Calculated properties

BiGaO4 (I41md) | r2SCAN | volume: 11.8 Å³/atom
amorphous ZrSiO4, vanadium-on-Zr substitution, mean of the individual site values | r2SCAN (remark: the same calculation in HSE06 failed its lab check; a learned potential made the glass) | transition level above valence band (+1/0): 1.54 eV | transition level above valence band (0/-1): 2.69 eV | transition level above valence band (-1/-2): 4.14 eV
CoMgCsH6 (#149) | HSE06 | computed band gap: 4.17 eV
KCmS4 (#125) | HSE06 | computed least direct gap: 2.74 eV | computed band gap with spin-orbit coupling: 2.05 eV
ZrSi2-type HfGe2(131) slab | r2SCAN | surface energy: 1.21 J/m2
Cu2ZnGeTeS3 (Cm) | r2SCAN | nearest neighbours (Ge–S): 2.27 Å | nearest neighbours (Cu–S): 2.29 Å | nearest neighbours (Zn–S): 2.35 Å | nearest neighbours (Cu–Te): 2.56 Å
InGa7Te3Se5 (P3m1), Sn substituting for Ga (site 3 of 7), 1 in 21 | DD-RSH-CAM (remark: doubtful) | net spin moment of the cell: 1 μB
Heusler MnRu2Ge | AM05 | energy of formation: -0.25 eV/atom
Sr3CaS2O2 (Cmmm) | MS-PBEl | volume: 22.9 Å³/atom
V2YLaO8 (#119) | r2SCAN (remark: signs depend on the cell's orientation) | electrons' part of the Pockels coefficient (r13): 0.17 pm/V | electrons' part of the Pockels coefficient (r51): 0.14 pm/V
LaSr2KSe4 (#10) | r²SCAN+rVV10 | nearest neighbours (La–Se): 3.01 Å | nearest neighbours (Sr–Se): 3.06 Å | nearest neighbours (K–Se): 3.15 Å
BaW4O12 (Im-3m), N substituting for O, 1 in 24 | r2SCAN | density of states within about 0.4 eV of the Fermi level: 0.140 states/eV per atom
NiCuPb2 (P-3m1) | LDA | lowest optical phonon at the zone centre (negative if imaginary): 91.82 cm⁻¹
Fe2CoCu (P4/mmm), double counting: fixed, bands: pbesol, kelvin: 600 | PBEsol+DMFT at 600 K with a fixed double counting, paramagnetic | paramagnet's gap by DMFT: 0.0 eV | paramagnet's largest lasting local moment along one axis by DMFT: 2.31 μB | largest instantaneous local moment along one axis by DMFT: 2.61 μB
Pb3Te2S (#71) | r²SCAN+rVV10 | computed band gap: 0.71 eV
LaSrRbBr6 (#163) | r²SCAN+rVV10 shifted to the HSE06 gap | refractive index at long wavelengths: 1.68 | electronic permittivity: 2.81 | refractive index at 589 nm: 1.70 | birefringence at long wavelengths: 0.016 | birefringence at 589 nm: 0.017 | Abbe number: 36